formula  space group  functional  result
Ta6VMo5  Immm  r2SCAN  electronic density of states N(EF) with SO coupling 0.63 per eV per atom
tetragonal Ba2MgIn3Ge4  P-4m2, No. 115  r2SCAN  zz component of the Ba electric-field-gradient tensor in its principal axis system -1.17 ×10²¹ V/m²; EFG asymmetry parameter η at the Ba site 0.98; Ba quadrupolar coupling magnitude 6.67 MHz; frequency of the uppermost Ba NQR line 3.83 MHz; zz component of the Mg electric-field-gradient tensor in its principal axis system 0.10 ×10²¹ V/m²; EFG asymmetry parameter η at the Mg site 0.00
orthorhombic ZrCoZn  Imma, No. 74  PBEsol  bulk modulus 157 GPa
orthorhombic SrPbSiO4  P2_12_12_1, No. 19  r2SCAN  maximum Pockels coefficient r_max 2.30 pm/V; largest EO figure of merit n³r 17.1 pm/V; maximum electro-optic figure of merit n³r/ε (ε along the field) 0.85 pm/V